r2SCAN+rVV10 predicts that NbFeSi [Pnma] has a mass per unit volume of 7.11 g/cm3, a signed distance to the hull of all other phases (positive above) of -54 meV per atom, an E_coh of 6.08 eV atom⁻¹ and a N(EF) of 0.60 per eV per atom.
r2SCAN gives La2TiVO6 [P21/c] a mass per unit volume of 6.39 g/cm3, a signed distance to the hull of all other phases (positive above) of -39 meV per atom and an E_coh of 6.88 eV atom⁻¹.
r2SCAN+rVV10 predicts that glassy 33.3La₂O₃–66.7SrO (mol%) (remark: a learned potential made the glass) has a dens. of 5.21 g/cm3.
r2SCAN gives Y9Sn4Se10 [Cmmm] a mass per unit volume of 5.73 g/cm3, a signed distance to the hull of all other phases (positive above) of 29 meV per atom, an E_coh of 5.03 eV atom⁻¹ and a N(EF) of 0.37 per eV per atom.
r2SCAN predicts that WC-type NbN [P-6m2] has a mass per unit volume of 8.17 g/cm3, a signed distance to the hull of all other phases (positive above) of 6 meV per atom, an E_coh of 6.94 eV atom⁻¹ and a N(EF) of 0.08 per eV per atom. When NbN (phase not stated) is measured, the density is 8470 kg/m³ and the cohesive energy is 7.51 eV per atom.
r2SCAN predicts that ZrTi₄Rh₅ [P4/mmm] (remark: elastically unstable) has a mass per unit volume of 8.64 g/cm3.
r2SCAN predicts that Sc₂O [Fd3̄m] has a mass per unit volume of 3.78 g/cm3, a signed distance to the hull of all other phases (positive above) of 83 meV per atom, an E_coh of 5.69 eV atom⁻¹ and a N(EF) of 0.55 per eV per atom.
r2SCAN gives MgSnAsP [Cc] a mass per unit volume of 3.93 g/cm3, a signed distance to the hull of all other phases (positive above) of 2 meV per atom and an E_coh of 3.22 eV atom⁻¹.
r2SCAN gives Ti3Sn [Pmmn] a mass per unit volume of 6.092 g/cm3, an avg. NN distance rNN of 2.840 Å, a length of lattice vector a of 4.758 Å, a b of 5.711 Å, a lattice constant c of 5.263 Å and a mean separation ⟨d⟩ between tin and its 12 closest neighbors of 2.939 Å. In the lab, Ti3Sn (P63/mmc) shows a density of 6 g/cm³.
r2SCAN gives melt-quenched amorphous Cu₅₈Zr₄₂ (remark: a learned potential made the glass) a dens. of 7.58 g/cm3.
PBEsol predicts that BaZr₂Ru₃ [P4/mmm] has a mass per unit volume of 9.06 g/cm3, a signed distance to the hull of all other phases (positive above) of 259 meV per atom and a N(EF) of 0.59 per eV per atom.
r2SCAN+U predicts that wolframite-type manganese(II) molybdate [P2/c] has a mass per unit volume of 5.20 g/cm3 and a signed distance to the hull of all other phases (positive above) of -78 meV per atom. In the lab, MnMoO4 (α, C2/m) shows a density of 4.178 g/cm³ (from lattice constants).